Simulation summary

compound & space group & functional & energy above hull [meV/atom] & cohesive energy [eV/atom] & states at Fermi level [per eV per atom] & unenhanced Sommerfeld coefficient [mJ/(mol K²)] & density [g/cm³] & formation energy with spin-orbit coupling [eV/atom] \\
\hline
MoWV & Amm2, No. 38 & r2SCAN & 10 & 6.20 & 0.42 & 2.94 & 12.29 & -0.097 \\